DFT results

compound & symmetry & theory & result \\
\hline
BiF3 & Pnma & r²SCAN & elastic constant (C44) 27.3 GPa; elastic constant (C55) 35.9 GPa; elastic constant (C66) 28.1 GPa \\
Ba2Mn2F11 & P32 & r2SCAN+U & elastic constant (C15) -1.0 GPa \\
Ba2 Cu3 O6 & P2/m, #10 & r²SCAN & elastic constant (C46) -0.6 GPa \\
Mg3Sn7 & C2/m & r²SCAN & elastic constant (C11) 64.1 GPa; elastic constant (C12) 48.2 GPa; elastic constant (C13) 40.2 GPa; elastic constant (C22) 55.5 GPa; elastic constant (C23) 49.7 GPa; elastic constant (C33) 57.9 GPa \\
O3 W1 & Pbcm, #57 & r²SCAN & elastic constant (C11) 201 GPa; elastic constant (C12) 125 GPa; elastic constant (C13) 90.5 GPa; elastic constant (C22) 228 GPa; elastic constant (C23) 95.5 GPa; elastic constant (C33) 452 GPa \\
Ga1 In1 Se4 Zn1 & I-4, #82 & r2SCAN+rVV10 & elastic constant (C11) 63.8 GPa; elastic constant (C12) 39.8 GPa; elastic constant (C13) 31.5 GPa; elastic constant (C33) 62.0 GPa; elastic constant (C44) 30.4 GPa; elastic constant (C66) 39.7 GPa \\
Ir1 La2 Pd3 Si4 & P-4m2, #115 & r²SCAN & elastic constant (C11) 216 GPa; elastic constant (C12) 67.5 GPa; elastic constant (C13) 111 GPa; elastic constant (C33) 194 GPa; elastic constant (C44) 76.8 GPa; elastic constant (C66) 20.4 GPa \\
Bi2 Nb4 Si1 & I4/mcm, #140 & r²SCAN & elastic constant (C11) 184 GPa; elastic constant (C12) 65.0 GPa; elastic constant (C13) 81.3 GPa; elastic constant (C33) 277 GPa; elastic constant (C44) 77.2 GPa; elastic constant (C66) 71.8 GPa \\
Sr2Cu2S3 & C2/m & r²SCAN & elastic constant (C46) -1.0 GPa \\
C$_{5}$H$_{6}$N$_{2}$O$_{2}$S & P-1, #2 & r2SCAN+rVV10 & elastic constant (C45) 2.8 GPa; elastic constant (C46) -1.8 GPa; elastic constant (C56) -1.2 GPa \\
Te2 W1 & P-6m2, #187 & r2SCAN+rVV10 & elastic constant (C11) 136 GPa; elastic constant (C12) 28.6 GPa; elastic constant (C13) 13.0 GPa; elastic constant (C33) 36.0 GPa; elastic constant (C44) 6.7 GPa \\
Cr1 Fe1 & Cmme, #67 & r²SCAN & elastic constant (C44) 98.6 GPa; elastic constant (C55) 104 GPa; elastic constant (C66) 115 GPa \\
In2 Sr5 & Ibam, #72 & r²SCAN & elastic constant (C11) 39.8 GPa; elastic constant (C12) 12.6 GPa; elastic constant (C13) 15.5 GPa; elastic constant (C22) 35.9 GPa; elastic constant (C23) 11.3 GPa; elastic constant (C33) 37.6 GPa \\
Na4 O3 Sn1 & Cc, #9 & r²SCAN & elastic constant (C11) 77.8 GPa; elastic constant (C12) 25.2 GPa; elastic constant (C13) 24.7 GPa; elastic constant (C22) 51.5 GPa; elastic constant (C23) 26.0 GPa; elastic constant (C33) 83.2 GPa \\
ordered Sr$_{0.5}$Ca$_{0.5}$TiGeO$_{5}$ & P2$_{1}$, #4 & r²SCAN & elastic constant (C46) 30.5 GPa \\
Ag1 O8 Sc1 Te2 & Cmmm, #65 & r²SCAN & elastic constant (C11) 404 GPa; elastic constant (C12) 44.4 GPa; elastic constant (C13) 130 GPa; elastic constant (C22) 181 GPa; elastic constant (C23) 86.2 GPa; elastic constant (C33) 333 GPa \\